According to r2SCAN, WC-type hafnium monosulfide has an absolute value of eQV_zz/h at the sulfur nucleus of 2.66 MHz and a S NQR frequency ν_NQR (highest line) of 1.33 MHz. According to r2SCAN, Ru4ScSn3 (I4/mmm, no. 139) has a bulk modulus B of 193 GPa.